Simulation summary

When MnInAlS4 in I-4 is calculated with DFT (r2SCAN), the ΔE_hull is 24 meV per atom, the E_coh per atom is 4.04 eV/atom and the density is 3.32 g/cc.

When Cs3Eu2Cl9 in P-3m1 is calculated with r2SCAN+rVV10, the ΔE_hull is 32 meV per atom, the E_coh per atom is 3.73 eV/atom and the density is 3.73 g/cc.

When BaLaAuSeS2 in Cmcm is calculated with r2SCAN+rVV10, the ΔE_hull is 44 meV per atom, the E_coh per atom is 5.03 eV/atom, the density is 6.34 g/cc and the formation enthalpy with spin-orbit coupling is -1.845 eV/atom.

We ran DFT (r2SCAN) on LiTiF5 in Immm and found that its ΔE_hull is 34 meV per atom, its E_coh per atom is 5.04 eV/atom and its density is 2.75 g/cc.

When BaAl4Te7 in Pc is calculated with r2SCAN+rVV10, the ΔE_hull is 28 meV per atom, the E_coh per atom is 3.70 eV/atom, the density is 4.69 g/cc and the formation enthalpy with spin-orbit coupling is -0.800 eV/atom.

When NiIn2TiO6 in R3 is calculated with r2SCAN+U, the ΔE_hull is 48 meV per atom and the density is 6.34 g/cc.

We ran DFT (r2SCAN) on CsPdRu2O8 in C2/m and found that its ΔE_hull is 87 meV per atom, its E_coh per atom is 4.30 eV/atom and its density is 4.67 g/cc.

When Cu2NiF6 in C2/m is calculated with r2SCAN+U, the ΔE_hull is 40 meV per atom and the density is 4.96 g/cc.

When BaFe3(CO3)4 in R3 is calculated with r2SCAN+U, the ΔE_hull is 46 meV per atom and the density is 3.99 g/cc.

We ran r2SCAN+rVV10 on Fr2LiSbCl6 in Fm-3m and found that its ΔE_hull is 1 meV per atom, its density is 4.53 g/cc and its formation enthalpy with spin-orbit coupling is -1.834 eV/atom.

When Hg2Ru2O7 in Fd-3m is calculated with DFT (r2SCAN), the ΔE_hull is 0.0 meV per atom, the E_coh per atom is 3.90 eV/atom, the density is 8.89 g/cc and the formation enthalpy with spin-orbit coupling is -0.856 eV/atom.

We ran r2SCAN+rVV10 on Rb2Y2PaS6 in C2/m and found that its ΔE_hull is 12 meV per atom, its E_coh per atom is 5.35 eV/atom, its density is 3.93 g/cc and its formation enthalpy with spin-orbit coupling is -2.102 eV/atom.

When SrGeO2S in Cmcm is calculated with DFT (r2SCAN), the ΔE_hull is 82 meV per atom, the E_coh per atom is 4.90 eV/atom and the density is 4.16 g/cc.

We ran r2SCAN+rVV10 on C18H15ClN2O2S in P-1 and found that its ΔE_hull is 258 meV per atom, its E_coh per atom is 5.06 eV/atom and its density is 1.47 g/cc.

We ran DFT (r2SCAN) on KBeP3O9 in P2_12_12_1 and found that its ΔE_hull is 0.0 meV per atom, its E_coh per atom is 5.37 eV/atom and its density is 2.44 g/cc.

We ran r2SCAN+rVV10 on K3Ba2UTe6 in C2/m and found that its ΔE_hull is 13 meV per atom, its E_coh per atom is 3.83 eV/atom, its density is 4.80 g/cc and its formation enthalpy with spin-orbit coupling is -1.483 eV/atom.

We ran r2SCAN+rVV10 on C8H24Cl2S2Sb2Sn in P2_1/c and found that its ΔE_hull is 110 meV per atom, its E_coh per atom is 3.69 eV/atom, its density is 2.32 g/cc and its formation enthalpy with spin-orbit coupling is -0.208 eV/atom.

When CsRbReO4 in I-4 is calculated with r2SCAN+rVV10, the ΔE_hull is 133 meV per atom, the E_coh per atom is 4.86 eV/atom, the density is 3.96 g/cc and the formation enthalpy with spin-orbit coupling is -1.849 eV/atom.

We ran DFT (r2SCAN) on BiZnO3 in R3 and found that its ΔE_hull is 116 meV per atom, its E_coh per atom is 3.65 eV/atom, its density is 8.44 g/cc and its formation enthalpy with spin-orbit coupling is -1.104 eV/atom.

When La10Os2I15 in P-1 is calculated with r2SCAN+rVV10, the ΔE_hull is 0.0 meV per atom, the E_coh per atom is 4.47 eV/atom, the density is 5.58 g/cc and the formation enthalpy with spin-orbit coupling is -1.446 eV/atom.

We ran DFT (r2SCAN) on LiHgPS4 in I-4 and found that its ΔE_hull is 0.0 meV per atom, its E_coh per atom is 3.05 eV/atom, its density is 3.68 g/cc and its formation enthalpy with spin-orbit coupling is -0.586 eV/atom.

When Ra2La2Cu2Ti2O11 in P4/mmm is calculated with DFT (r2SCAN), the ΔE_hull is 0.0 meV per atom, the E_coh per atom is 6.02 eV/atom, the density is 7.43 g/cc and the formation enthalpy with spin-orbit coupling is -2.904 eV/atom.

We ran DFT (r2SCAN) on langbeinite thallium cadmium sulfate and found that its ΔE_hull is 0.0 meV per atom, its E_coh per atom is 4.08 eV/atom, its density is 5.43 g/cc and its formation enthalpy with spin-orbit coupling is -1.462 eV/atom.

When Ag2PtBr8 in C2/m is calculated with r2SCAN+rVV10, the ΔE_hull is 77 meV per atom, the E_coh per atom is 2.47 eV/atom, the density is 5.10 g/cc and the formation enthalpy with spin-orbit coupling is -0.257 eV/atom.